First-principles data

Na<sub>3</sub>MoCl<sub>6</sub> in P-31c was studied in r2SCAN+U+rVV10, where its n(Mo 4d) per atom summed over filled states equals 4.5, its normalized first moment of the occupied Mo 4d projected density of states about the VBM equals -2.42 eV, its n(Cl 3p) per atom summed over filled states equals 5.6 and its normalized first moment of the occupied Cl 3p projected density of states about the VBM equals -2.06 eV. Al<sub>2</sub>GeC in P6<sub>3</sub>/mmc was studied in r2SCAN meta-GGA, where its incompressibility equals 130 GPa. Ba<sub>3</sub>CrS<sub>5</sub> in P6<sub>3</sub>/mcm was studied in r2SCAN+rVV10 (remark: has imaginary modes), where its largest imaginary phonon frequency equals -139 1/cm and its highest lattice vibrational frequency equals 330 1/cm. Cu(IO3)2 in P21 was studied in r2SCAN and HSE06 (remark: signs depend on the cell's orientation), where its d<sub>14</sub> equals 2.8 pC/N, its d<sub>16</sub> equals 40.8 pC/N, its d<sub>21</sub> equals -1.1 pC/N, its d<sub>22</sub> equals 45.6 pC/N, its d<sub>23</sub> equals -7.5 pC/N and its d<sub>25</sub> equals 5.5 pC/N.